Computed values

WNdBO₆ (P2₁, No. 4)
functional: r2SCANh
formation enthalpy: -2.88 eV/atom

TiGe (Cmcm, No. 63)
functional: r²SCAN
formation enthalpy: -0.62 eV/atom

Na2AgPaSe4 (P2/m)
functional: r2SCAN+rVV10
formation enthalpy: -1.23 eV/atom

TlC₄O₂F₂ (P1̄, No. 2)
functional: SOGGA
remark: doubtful: it includes the strain energy of another functional's geometry
formation enthalpy: -0.82 eV/atom

Al₃CuRh₂Zr₃ (P6̄2m, No. 189)
functional: r²SCAN
formation enthalpy: -0.77 eV/atom

VO (F4̄3m, No. 216)
functional: HSE06
remark: not the ground state
formation enthalpy: -2.12 eV/atom
lab value: VO (NaCl type, Fm-3m): formation enthalpy = -431 kJ/mol

Pt₆RhCo₅ (Immm, No. 71)
functional: r²SCAN
formation enthalpy: -0.13 eV/atom

Sn₁₅Pr₄Sr (P4/mmm, No. 123)
functional: OFR2
formation enthalpy: -0.50 eV/atom

Ga₂MgSiO₆ (R3, No. 146)
functional: HSE06
remark: doubtful: it includes the strain energy of another functional's geometry
formation enthalpy: -2.39 eV/atom

Zr₃ScN (Pm3̄m, No. 221)
functional: LDA
formation enthalpy: -0.90 eV/atom

ScAuGeO₅ (P2₁2₁2₁, No. 19)
functional: r²SCAN
formation enthalpy: -1.94 eV/atom

InGa2AlO6 (Pna21)
functional: HSEsol
formation enthalpy: -2.23 eV/atom